| formula | space group | theory | energy width ΔE of the hyperbolic window [eV] | ⟨ε2^inter⟩ (800–2500 nm) |
|---|---|---|---|---|
| RhPt2Zn8 | Immm | DFT (r2SCAN) | 0.00 | 29 |
| Li4Pt2AlGe | P-4m2 | DFT (r2SCAN) | 0.00 | 35 |
| YNi | Cmcm | DFT (r2SCAN) | 0.00 | 32 |
| Ca2LaRh9 | R-3m | DFT (r2SCAN) | 0.00 | 60 |
| Ba2Ag4Zn3Ga | P-4m2 | DFT (r2SCAN) | 0.00 | 45 |
| Sr2ScAg3Sn4 | P-4m2 | DFT (r2SCAN) | 0.08 | 20 |
| Y5PtAu4 | P4/mmm | DFT (r2SCAN) | 0.00 | 25 |
| YPd8Ag2 | C2/m | DFT (r2SCAN) | 0.00 | 39 |
| Y2ScPd2 | P4/mbm | DFT (r2SCAN) | 0.00 | 41 |
| SrPd2Al | P63/mmc | DFT (r2SCAN) | 0.00 | 15 |
| BaSrIn6 | P-6m2 | DFT (r2SCAN) | 0.00 | 40 |
| Mg6Ni2Ag | Immm | DFT (r2SCAN) | 0.00 | 43 |